- As3 Pd6 Sr2 in #189: r²SCAN temperature coefficient of resistance (TCR) at 300 K 0.35 % per K, electrical resistivity at 77 K 5.1 μΩ-cm, electrical resistivity ρ at 300 K of a 8 nm wire oriented along the most favourable of the three axes 42 μΩ-cm, 300 K current-weighted mean free path of conduction electrons 14 nm, Drude relaxation time at 300 K 25 fs, electronic contribution to the thermal conductivity at 300 K (Wiedemann–Franz law) 27 W/(m·K)